Q: What does r²SCAN give for Cu2TiS4 in Imma, no. 74?
A: The main component V_zz of the EFG tensor at Ti is 5.12 ×10²¹ V/m², the asymmetry parameter of the electric field gradient at Ti is 0.48, the Ti quadrupolar coupling constant C_Q (absolute value) is 30.6 MHz and the highest Ti NQR frequency is 6.40 MHz.

Q: What does r²SCAN+SOC give for n-type carriers in silicon oxide phosphate in R-3, no. 148?
A: The thermoelectric power at 300 K and a carrier density of 1e+18 cm⁻³ is -416 uV/K, the thermoelectric power at 300 K and a carrier density of 1e+19 cm⁻³ is -224 uV/K and the thermoelectric power at 300 K and a carrier density of 1e+20 cm⁻³ is -74 uV/K.

Task: estimate the r²SCAN result for Sc2PtAl in Pmm2.
Answer: real dielectric function ε_1(633 nm) 1.9 and imaginary part of the dielectric function at 633 nm 17

Task: estimate the r²SCAN+rVV10 result for VSBr in P2_1/m, no. 11.
Answer: m_e* 4.10 m_0

Q: What does r²SCAN give for La5Cu2Au in I4/mcm, no. 140?
A: The avg. Bader vol. (La) is 28.0 Å^3, the avg. Bader vol. (Cu) is 25.0 Å^3 and the avg. Bader vol. (Au) is 36.4 Å^3.

Q: What does r²SCAN give for LiSr2AgSb2 in P-6m2, no. 187?
A: The volume per atom is 28.4 Å³/atom.

Task: estimate the G0W0 with the Wannier-Mott model (from r²SCAN) result for MgAl2Te4 in I-4, no. 82 (remark: with the binding by the Wannier-Mott model).
Answer: computed optical bandgap at the G0W0/BSE level 3.50 eV and lowest G₀W₀-BSE excitation energy at Q = 0 3.50 eV

Task: estimate the r²SCAN+U, with HSE06's ε∞ result for AgFeV2O7 in P-1, no. 2.
Answer: static dielectric constant 14.8

Task: estimate the r²SCAN+rVV10 result for Sr2Te2S5 in P-1.
Answer: E above hull 86 meV per atom, cohesion energy 3.75 eV per atom, crystallographic density D_x 3.97 g cm⁻³ and formation energy with SOC -1.050 eV per atom

Task: estimate the r²SCAN result for ZnTiH6 in Fm-3m, no. 225.
Answer: heat of formation 0.28 eV per atom

Task: estimate the HSE06 result for a Nd dopant on a Zn site in K2Zn(H2P2O7)2·2H2O in P-1, no. 2 (remark: 4f levels left out).
Answer: (1+/1-) level relative to the valence band maximum 5.22 eV and (1+/1-) level's depth below the conduction band minimum 1.91 eV

Task: estimate the r²SCAN+rVV10 result for BaH2I in Fmmm, no. 69.
Answer: computed E_gap 3.38 eV

Task: estimate the PET-OMAD-S (machine-learned potential) result for ordered Mg0.8Cd0.2Te in I-4m2, no. 119.
Answer: heat of formation -0.74 eV per atom

Task: estimate the r²SCAN+SOC result for FeC6O4Cl2·3H2O in C2/c, no. 15.
Answer: magnetic anisotropy energy density 0.35 MJ/m³, magnetocrystalline anisotropy energy 0.51 meV per magnetic atom, μ₀H_a 4.4 T, hardness parameter κ 3.30, BH_max limit 8 kJ/m³ and spin magnetization 0.20 T

Task: estimate the HSE06 result for Tl3ErSc2Se6 in C2/m, no. 12 (remark: 4f levels left out).
Answer: computed smallest direct band-gap energy E_g,dir 1.79 eV, computed electronic band gap E_g with SOC included 1.14 eV and computed smallest direct gap including spin–orbit coupling (SOC) 1.66 eV

Q: What does r²SCAN+U and HSE06 give for MnGa4O8 in C2/m, no. 12?
A: The highest infrared-active longitudinal optical mode frequency is 807 1/cm.

Q: What does r²SCAN give for MgRu2As2 in I4/mmm, no. 139 (remark: metallic, and in good metals electrons carry most of the heat)?
A: The Pugh's ductility index (B/G) is 3.48, the longitudinal wave velocity is 5.07 km s⁻¹, the speed of sound (transverse waves) is 2.31 km s⁻¹, the v_m is 2.61 km s⁻¹, the θ_D is 302 K and the minimum lattice thermal conductivity κ_min is 0.82 W/m-K.

Q: What does r²SCAN+rVV10 give for RbGdSe4 in P4/nbm, no. 125?
A: The volume per atom is 28.1 Å³/atom.

Q: What does r²SCAN give for Ag3SbS4 in I-42m, no. 121?
A: The one-dimensional rms displacement of Ag atoms at 298 K is 0.220 Å, the one-dimensional rms displacement of Sb atoms at 298 K is 0.114 Å and the one-dimensional rms displacement of S atoms at 298 K is 0.157 Å.

Q: What does PBEsol give for ordered In0.2Al0.8P in R3m, no. 160 (-0.5% biaxial strain in the (0001) plane)?
A: The lowest ω_opt(Γ) (< 0 if imaginary) is 48.87 1/cm, the orientation-averaged phonon thermal conductivity at 300 K is 29.64 W/m-K, the lattice contribution to the thermal conductivity normal to the c axis at 300 K is 38.25 W/m-K and the isotopically pure lattice thermal conductivity κ_pure at 300 K, averaged over x, y and z is 29.68 W/m-K.

Q: What does HSE06 give for Ba2HoInSe5 in Cmc2_1, no. 36 (remark: 4f levels left out)?
A: The computed smallest direct band-gap energy E_g,dir is 2.05 eV.

Task: estimate the PET-OMat-S (machine-learned potential) result for TaNbSn in I4mm.
Answer: lowest ω_opt(Γ) (< 0 if imaginary) 141.0 1/cm

Task: estimate the HSE06 result for the (110) surface of RhNi3Al4 in P4/mmm (8.2 Å film).
Answer: workfunction 4.80 eV

Q: What does r²SCAN+rVV10 give for Cs2Br3Cl6 in C2/c, no. 15?
A: The magnetic moment is 0.09 μ_B/atom.

Task: estimate the r²SCAN result for EuPd2In7 in I4/mmm, no. 139.
Answer: main component V_zz of the EFG tensor at Eu 1.99 ×10²¹ V/m², asymmetry parameter of the electric field gradient at Eu 0.02, Eu quadrupolar coupling constant C_Q (absolute value) 43.4 MHz, highest Eu NQR frequency 13.0 MHz, main component V_zz of the EFG tensor at Pd -2.15 ×10²¹ V/m² and asymmetry parameter of the electric field gradient at Pd 0.00

Task: estimate the r²SCAN with HSE06 band edges result for N on S's site in Zn2OS in I-42d.
Answer: zero-phonon line (ZPL) for electron capture at q = 0 1.59 eV, reorganization energy for electron capture by the q = 0 defect 0.44 eV, average phonon energy ⟨ħω⟩ for electron trapping at a defect of charge 0 42 meV and photoluminescence peak energy for radiative recombination of a conduction-band electron with the defect in charge state 0 1.16 eV

Task: estimate the HSE06 result for a Hg dopant on a Ga site (12-fold site) in Ca3Zn2Ga9 in C2/m, no. 12 (1 in 18) (remark: doubtful: it includes the strain energy of another functional's geometry).
Answer: substitutional energy -0.05 eV

Q: What does optPBE-vdW give for the (010) surface of YScTe3 in P2_1/m, no. 11 (6.3 Å film)?
A: The conduction band minimum below the vacuum level is 4.48 eV.

Task: estimate the PBEsol result for Co2Cu4AgMg in Pmm2, no. 25 (on the lattice of Co2Cu4AgAl).
Answer: electronic DOS in a window of about ±0.2 eV centered on the Fermi energy 0.854 states/eV per atom, spin polarisation in the vicinity of the Fermi level -63.04 % and maximum spin magnetic moment on a single atom 1.402 μB

Task: estimate the r²SCAN+rVV10 result for KCuTe in P-6m2.
Answer: electron effective mass for density of states calculations 0.22 m_0, effective density of states at the conduction band edge at 300 K 2.7e+18 cm^-3, energy separation to the next conduction band 1.29 eV, hole eff. mass 0.41 m_0, m*_DOS,h 1.1 m_0 and effective valence band density of states (300 K) 3.1e+19 cm^-3

Q: What does r²SCAN give for Hf3Ni2Si4 in C2/m, no. 12?
A: The main component V_zz of the EFG tensor at Ni is 2.15 ×10²¹ V/m², the asymmetry parameter of the electric field gradient at Ni is 0.77, the Ni quadrupolar coupling constant C_Q (absolute value) is 8.44 MHz and the highest Ni NQR frequency is 4.62 MHz.

Q: What does r²SCAN give for Mg6NiCu5 in Immm, no. 71?
A: The unscreened free-carrier plasma energy ħω_p is 7.24 eV, the minimum unscreened plasma energy over polarizations is 7.04 eV, the negative of the ratio of the real to the imaginary part of the permittivity at 633 nm is 0.74, the solar absorptance α_s (opaque) is 20 %, the luminous transmittance of a 10 nm thick film is 21 % and the interband ε_2 averaged over 800–2500 nm is 22.